{"compound": "ScVO4 (scandium orthovanadate)", "space_group": "Cmcm", "system": "cobalt at the scandium position", "method": "r2SCAN with HSE06 band edges", "remark": "further charges may be stable", "ε(2+/+) − E_v [eV]": 0.56, "E_c − ε(2+/+) [eV]": 4.07, "ε(+/0) − E_v [eV]": 1.40, "donor ionization energy (+/0) [eV]": 3.23, "acceptor ionization energy (0/-) [eV]": 2.35, "E_c − ε(0/-) [eV]": 2.28}
{"compound": "AlV3O9", "space_group": "C2/c", "system": "Al vacancy", "method": "r2SCAN with HSE06 band edges", "ε(3+/2+) − E_v [eV]": 0.49, "E_c − ε(3+/2+) [eV]": 3.41}
{"compound": "MgIn2S4 (magnesium thioindate)", "space_group": "Fd-3m", "system": "hydrogen at an interstitial site", "method": "HSE06 hybrid DFT", "ε(+/-) − E_v [eV]": 2.31, "E_c − ε(+/-) [eV]": 0.44}
{"compound": "ordered Cd0.5Zn0.5Te", "space_group": "Cm", "system": "tellurium-on-cadmium antisite, site 2a at 0 0 0", "method": "r2SCAN+rVV10 with HSE06 band edges", "remark": "further charges may be stable", "ε(2+/+) − E_v [eV]": 0.07, "E_c − ε(2+/+) [eV]": 1.77, "ε(+/0) − E_v [eV]": 0.34, "donor ionization energy (+/0) [eV]": 1.50, "ε(0/2-) − E_v [eV]": 1.27, "E_c − ε(0/2-) [eV]": 0.57}
{"compound": "diamond (carbon)", "system": "tin substitutional adjacent to hydrogen at an interstitial site", "method": "r2SCAN meta-GGA", "ε(+/0) − E_v [eV]": 2.19, "acceptor ionization energy (0/-) [eV]": 3.24}
{"compound": "clinoenstatite (magnesium metasilicate)", "space_group": "P21/c", "system": "aluminum at the silicon position, site 4e at 0.05 0.16 0.82", "method": "r2SCAN with HSE06 band edges", "acceptor ionization energy (0/-) [eV]": 1.51, "E_c − ε(0/-) [eV]": 5.22}
{"compound": "α-BaCu2Se2", "system": "gadolinium at the copper position, site 4c at 0.06 0.25 0.89", "method": "r2SCAN with HSE06 band edges", "remark": "further charges may be stable; 4f levels left out", "ε(2+/+) − E_v [eV]": 1.64, "E_c − ε(2+/+) [eV]": 0.05, "ε(+/0) − E_v [eV]": 1.68, "donor ionization energy (+/0) [eV]": 0.01}
{"compound": "ordered Mg0.5Zn0.5Se", "space_group": "Pmn21", "system": "selenium vacancy, site 2a at 0 0.43 0.13", "method": "HSE06 hybrid DFT", "remark": "further charges may be stable", "ε(2+/0) − E_v [eV]": 1.63, "E_c − ε(2+/0) [eV]": 1.38, "ε(0/2-) − E_v [eV]": 3.01, "E_c − ε(0/2-) [eV]": 0.00}
{"compound": "AgNbRb2S4", "space_group": "Fddd", "system": "niobium-on-silver antisite", "method": "HSE06 hybrid DFT", "ε(+/0) − E_v [eV]": 1.26, "donor ionization energy (+/0) [eV]": 1.87, "acceptor ionization energy (0/-) [eV]": 3.07, "E_c − ε(0/-) [eV]": 0.06}
{"compound": "RbNaZn2P2", "space_group": "P-3m1", "system": "Ba on Rb's site", "method": "r2SCAN with HSE06 band edges", "remark": "further charges may be stable", "ε(+/0) − E_v [eV]": 1.34, "donor ionization energy (+/0) [eV]": 0.28}
{"compound": "ZrS2 (zirconium(IV) sulfide)", "space_group": "P63mc", "system": "hydrogen at an interstitial site", "method": "HSE06 hybrid DFT", "remark": "further charges may be stable", "ε(+/-) − E_v [eV]": 1.74, "E_c − ε(+/-) [eV]": 0.04}
{"compound": "SrSnS3", "space_group": "Pnma", "system": "Sn on S's site, site 4c at 0.47 0.25 0.1", "method": "DD-RSH-CAM", "ε(4+/2+) − E_v [eV]": 0.94, "E_c − ε(4+/2+) [eV]": 0.98, "ε(2+/+) − E_v [eV]": 1.07, "E_c − ε(2+/+) [eV]": 0.85, "ε(-/2-) − E_v [eV]": 1.72, "E_c − ε(-/2-) [eV]": 0.21}
{"compound": "NNaO", "space_group": "P21/c", "system": "fluorine at the oxygen position, site 4e at 0.03 0.15 0.86", "method": "HSE06 hybrid DFT", "ε(+/0) − E_v [eV]": 1.48, "donor ionization energy (+/0) [eV]": 3.41, "acceptor ionization energy (0/-) [eV]": 2.73, "E_c − ε(0/-) [eV]": 2.17}
{"compound": "tetragonal scheelite BiVO4", "space_group": "I41/a", "system": "Cr on V's site", "method": "HSE06 hybrid DFT", "ε(+/0) − E_v [eV]": 1.60, "donor ionization energy (+/0) [eV]": 1.69, "acceptor ionization energy (0/-) [eV]": 1.64, "E_c − ε(0/-) [eV]": 1.65}
{"compound": "CuLa3Se7Si", "space_group": "P63", "system": "nitrogen at the selenium position, site 6c at 0.11 0.58 0.73", "method": "HSE06 hybrid DFT", "remark": "further charges may be stable", "ε(+/-) − E_v [eV]": 0.37, "E_c − ε(+/-) [eV]": 1.91}
{"compound": "CdCu2GeSe2Te2", "space_group": "C2", "system": "indium at the cadmium position", "method": "DD-RSH-CAM", "ε(+/0) − E_v [eV]": 1.06, "donor ionization energy (+/0) [eV]": 0.00}
{"compound": "CaO6TeTi", "space_group": "P312", "system": "nitrogen at the oxygen position", "method": "DD-RSH-CAM", "ε(+/0) − E_v [eV]": 2.62, "donor ionization energy (+/0) [eV]": 3.39, "acceptor ionization energy (0/-) [eV]": 3.86, "E_c − ε(0/-) [eV]": 2.14}
{"compound": "Ag2O9Ti4", "space_group": "C2/m", "system": "titanium vacancy, site 4i at 0.3 0 0.61", "method": "r2SCAN with HSE06 band edges", "ε(3-/4-) − E_v [eV]": 1.42, "E_c − ε(3-/4-) [eV]": 1.75}
{"compound": "ordered GeSe0.25S0.75", "space_group": "P-1", "system": "nitrogen at the sulfur position, site 2i at 0.21 0.69 0.15", "method": "r2SCAN+rVV10 with HSE06 band edges", "remark": "further charges may be stable", "acceptor ionization energy (0/-) [eV]": 0.22, "E_c − ε(0/-) [eV]": 1.41}
{"compound": "ZnBr2 (zinc dibromide)", "space_group": "I41/acd", "system": "zinc self-interstitial", "method": "DD-RSH-CAM", "remark": "further charges may be stable", "ε(2+/+) − E_v [eV]": 3.57, "E_c − ε(2+/+) [eV]": 2.58, "ε(+/0) − E_v [eV]": 3.81, "donor ionization energy (+/0) [eV]": 2.35}
{"compound": "O5S2Tb2Ti2", "space_group": "I4/mmm", "system": "terbium-on-titanium antisite", "method": "HSE06 hybrid DFT", "remark": "4f levels left out", "acceptor ionization energy (0/-) [eV]": 0.00, "E_c − ε(0/-) [eV]": 1.89}
{"compound": "CaP2O6 (calcium metaphosphate)", "space_group": "Cc", "system": "carbon at the oxygen position, site 4a at 0.11 0.1 0.54", "method": "HSE06 hybrid DFT", "ε(-/2-) − E_v [eV]": 5.10, "E_c − ε(-/2-) [eV]": 2.60}
{"compound": "Sc3GaTe6", "space_group": "Cmc21", "system": "Si on Ga's site", "method": "HSE06 hybrid DFT", "ε(+/-) − E_v [eV]": 0.88, "E_c − ε(+/-) [eV]": 0.17}
{"compound": "calcium ferrite-type MgAl2O4", "space_group": "Pnma", "system": "Mg on Al's site, site 4c at 0.06 0.25 0.38", "method": "r2SCAN with HSE06 band edges", "remark": "further charges may be stable", "acceptor ionization energy (0/-) [eV]": 1.53, "E_c − ε(0/-) [eV]": 5.60}
{"compound": "CuInGeSe4", "space_group": "I-4", "system": "Al on Ge's site", "method": "r2SCAN+rVV10 with HSE06 band edges", "acceptor ionization energy (0/-) [eV]": 0.07, "E_c − ε(0/-) [eV]": 1.67}
{"compound": "HfO2 (hafnium dioxide)", "space_group": "Pca21", "system": "zirconium at the hafnium position adjacent to hydrogen at an interstitial site", "method": "r2SCAN meta-GGA", "ε(+/-) − E_v [eV]": 3.20}
{"compound": "β-gallia", "space_group": "C2/m", "system": "nitrogen at the oxygen position adjacent to silicon at the gallium position", "method": "HSE06 hybrid DFT", "remark": "the host may rearrange around N_O–Si_Ga(+6); N_O–Si_Ga(+6) may not be converged; N_O–Si_Ga(+5) is lower with its parts further apart; N_O–Si_Ga(+5) has rearranged away from the named sites; the host may rearrange around N_O–Si_Ga(+5); N_O–Si_Ga(+5) may not be converged", "ε(6+/5+) − E_v [eV]": 0.50, "E_c − ε(6+/5+) [eV]": 3.68}
{"compound": "CuInSe3Zr", "space_group": "Cmcm", "system": "fluorine at the selenium position, site 8f at 0 0.37 0.05", "method": "HSE06 hybrid DFT", "ε(+/0) − E_v [eV]": 0.79, "donor ionization energy (+/0) [eV]": 0.00}
{"compound": "cassiterite (stannic oxide)", "system": "fluorine at the oxygen position adjacent to nitrogen at the oxygen position", "method": "PBE0", "remark": "F_O–N_O(+5) may not be converged; the host may rearrange around F_O–N_O(+5)", "ε(5+/+) − E_v [eV]": 0.88}
{"compound": "HfOS (hafnium oxysulfide)", "space_group": "P213", "system": "niobium at the hafnium position", "method": "HSE06 hybrid DFT", "ε(+/0) − E_v [eV]": 2.02, "donor ionization energy (+/0) [eV]": 1.99, "acceptor ionization energy (0/-) [eV]": 2.58, "E_c − ε(0/-) [eV]": 1.43}
{"compound": "AgZn2AlS4", "space_group": "I-42m", "system": "interstitial H", "method": "r2SCAN with HSE06 band edges", "ε(+/-) − E_v [eV]": 2.03, "E_c − ε(+/-) [eV]": 1.06}
{"compound": "O11Se2V2", "space_group": "C2/c", "system": "lithium at an interstitial site", "method": "r2SCAN with HSE06 band edges", "ε(+/0) − E_v [eV]": 2.90, "donor ionization energy (+/0) [eV]": 0.83}